Computed values

Within DFT-LDA, intermetallic TaTiNi$_{2}$ (P4/mmm) is found to have a unit-cell volume (Z = 1) of 52.93 Å³.
intermetallic Ti$_{2}$TaCo (Ama2) was studied in GGA-PBEsol, where its unit-cell volume (Z = 4) equals 235.6 Å³.
CsAgCl2 (R-3m) was studied in MACE-MPA-0 (machine-learned potential), where its unit-cell volume (hexagonal axes, Z = 3) equals 583.7 Å³ and its volume per atom equals 48.65 Å³.
Within r2SCANh, intermetallic Y$_{3}$Ni$_{6}$Zn$_{5}$ (Immm) is found to have a unit-cell volume of 434.3 Å³ and a number of atoms in the cell of 28.
Na$_{3}$GdO$_{3}$ (sodium gadolinium oxide) (P$\bar{3}$1m) was studied in r²SCAN, where its unit-cell volume (Z = 2) equals 204.7 Å³.
Hf6IrBi2 (No. 189) was studied in r²SCAN, where its unit-cell volume (9 atoms) equals 196.8 Å³.
Within r²SCAN, Am6MoO12 (R-3) is found to have a unit-cell volume (hexagonal axes, 57 atoms) of 830.5 Å³.
Pb$_{3}$SSe$_{2}$ (P$\bar{3}$m1) was studied in optB86b-vdW, where its unit-cell volume equals 169.5 Å³ and its number of atoms in the cell equals 6.
Within r²SCAN, Sr$_{3}$AlN$_{3}$ (strontium aluminum nitride) (P6$_{3}$/m) is found to have a unit-cell volume (Z = 2) of 268.8 Å³ and a volume per atom of 19.20 Å³.
Sc$_{2}$Ge$_{2}$Te$_{5}$ (P$\bar{3}$m1) was studied in rev-vdW-DF2, where its unit-cell volume (9 atoms) equals 256.8 Å³.
Within r2SCAN+SOC, ZnAl$_{2}$SeTe$_{3}$ (P1) is found to have a unit-cell volume of 205.6 Å³ and a number of atoms in the cell of 7.
Pt$_{2}$GeSi (Pmc2$_{1}$) was studied in GGA-PBE, where its unit-cell volume equals 129.3 Å³ and its number of formula units Z equals 2.
Within r²SCAN, Sc2GeN (P63/mmc) is found to have a unit-cell volume (8 atoms) of 122.7 Å³.
Within PBE+U, grattarolaite (Fe$_{3}$PO$_{7}$) is found to have a unit-cell volume (hexagonal axes) of 396.0 Å³, a number of formula units Z of 3 and a volume per atom of 12.00 Å³.
cubic lead titanate was studied in GGA-PBE, where its unit-cell volume (5 atoms) equals 62.51 Å³.
Ti6VSiC4 (P-6m2) was studied in GGA-PBEsol, where its unit-cell volume equals 142.6 Å³ and its number of formula units Z equals 1.
HfGeSiO$_{6}$ (P2) was studied in r²SCAN, where its unit-cell volume equals 161.2 Å³ and its number of formula units Z equals 1.
Eu2Cu3Ag6In8 (R-3m) was studied in r²SCAN, where its unit-cell volume (hexagonal axes, 57 atoms) equals 1162 Å³.
InAl$_{4}$Sb$_{5}$ (indium aluminum antimonide) (Cm) was studied in GGA-PBEsol, where its unit-cell volume equals 606.7 Å³ and its number of formula units Z equals 2.
Within r²SCAN, ordered KCl$_{0.5}$Br$_{0.5}$ (P$\bar{1}$) is found to have a unit-cell volume of 268.2 Å³ and a number of atoms in the cell of 8.
intermetallic LaPtIn$_{2}$ (Cmcm) was studied in r²SCAN, where its unit-cell volume equals 380.6 Å³ and its number of atoms in the cell equals 16.
Cd$_{2}$OTe (I$\bar{4}$2d) was studied in GGA-PBEsol, where its unit-cell volume (Z = 4) equals 375.2 Å³.
CdZnGe$_{2}$As$_{4}$ (I$\bar{4}$) was studied in r2SCAN+rVV10, where its unit-cell volume equals 377.3 Å³ and its number of formula units Z equals 2.
Ba$_{2}$CN$_{2}$Br$_{2}$ (C2/m) was studied in WC, where its unit-cell volume equals 364.3 Å³ and its number of formula units Z equals 2.
Within GGA-PBE, Tl$_{6}$WO$_{6}$ (thallium tungsten oxide) (R$\bar{3}$) is found to have a unit-cell volume (hexagonal axes, Z = 3) of 943.7 Å³ and a volume per atom of 24.20 Å³.
Within GGA-PBEsol, AgV2Sb3 (P-4m2) is found to have a unit-cell volume of 114.5 Å³ and a number of atoms in the cell of 6.
Within GGA-PBEsol, Fr$_{2}$Na$_{3}$I$_{3}$Cl$_{2}$ (Cm) is found to have a unit-cell volume (Z = 2) of 753.0 Å³.
Within GGA-PBE, CaGa$_{2}$As$_{2}$ (calcium gallium arsenide) (R$\bar{3}$m) is found to have a unit-cell volume (hexagonal axes) of 356.0 Å³, a number of atoms in the cell of 15 and a volume per atom of 23.73 Å³.
Within HSE, Cs$_{4}$Bi$_{3}$SbN$_{4}$ (Cm) (remark: doubtful: it relaxed to a cell whose proportions differ from the given one's by over 8%) is found to have a unit-cell volume (24 atoms) of 1016 Å³.
In$_{2}$PSb (I$\bar{4}$2d) was studied in PBE0+SOC, where its unit-cell volume equals 477.6 Å³ and its number of formula units Z equals 4.
Within GGA-PBEsol, intermetallic Hf$_{4}$Ag$_{3}$PdCu$_{4}$ (I4mm) is found to have a unit-cell volume of 387.3 Å³ and a number of formula units Z of 2.
intermetallic MnFeNi$_{4}$Ga$_{2}$ (P4/mmm) was studied in r²SCAN, where its unit-cell volume (8 atoms) equals 94.53 Å³ and its volume per atom equals 11.82 Å³.